Computed values

Within DFT (PBEsol), CdNiF4(100) (Cmmm) (film thickness 10.4 Å) is found to have a surface electron affinity of 6.7 eV.
Within r2SCAN meta-GGA, Li31Mg8Mn7N28 (P1) is found to have a density of 2.67 g/cm³, an energy above competing phases of 23 meV/atom, a cohesive energy of 3.66 eV/atom and a states at Fermi level of 0.07 per eV per atom.
Cs3AuSn4(110) (Pmmn) was studied in r2SCAN meta-GGA, where its surface energy equals 0.2 J/m2.
A vacancy on the lithium sublattice in Li4Ca2MgSi2N6 (C2/m) (growth conditions most conducive to defect formation) was studied in r²SCAN with HSE06 band edges (remark: further charges may be stable), where its formation energy with Fermi level at valence band top (charge 0) equals 2.02 eV and its formation energy with Fermi level at valence band top (charge -1) equals 2.78 eV.
Within HSE06 with spin–orbit coupling, p-type conduction in teepleite (Na2[B(OH)4]Cl) is found to have a Seebeck coefficient at 900 K (doping 1e+18 per cm³) of 810 μV/K, a Seebeck coefficient at 900 K (doping 1e+19 per cm³) of 612 μV/K, a Seebeck coefficient at 900 K (doping 1e+20 per cm³) of 413 μV/K and a Seebeck coefficient at 900 K (doping 1e+21 per cm³) of 213 μV/K.
Within r2SCAN meta-GGA, SrMgInSn2 (I-4m2) is found to have a quadrupole coupling size (Mg) of 1.28 MHz, a highest NQR line (Mg) of 0.385 MHz, a field gradient Vzz (In) of 3.68 ×10²¹ V/m², a field gradient's asymmetry (In) of 0.00, a quadrupole coupling size (In) of 68.7 MHz and a highest NQR line (In) of 11.5 MHz.
Within r2SCAN meta-GGA, monazite-type bismuth orthophosphate is found to have an elastic constant (C44) of 54.5 GPa, an elastic constant (C55) of 43.1 GPa, an elastic constant (C66) of 42.4 GPa, an elastic constant (C15) of -1.5 GPa, an elastic constant (C25) of -20.3 GPa and an elastic constant (C35) of -15.7 GPa.
Within r2SCAN meta-GGA, YNi4CuSn2 (R-3m) is found to have a field gradient Vzz (Y) of -1.84 ×10²¹ V/m², a field gradient's asymmetry (Y) of 0.00, a field gradient Vzz (Cu) of -0.25 ×10²¹ V/m², a field gradient's asymmetry (Cu) of 0.00, a quadrupole coupling size (Cu) of 1.36 MHz and a highest NQR line (Cu) of 0.678 MHz.